Task: estimate the HSE06 hybrid DFT result for K2B2Se7 (space group C2/c, no. 15).
Answer: computed minimum direct band gap 2.85 eV and computed band-gap energy (incl. SOC) 2.70 eV

Task: estimate the HSE06 hybrid DFT result for BaRhTaO6 (space group P312, no. 149).
Answer: computed minimum direct band gap 1.40 eV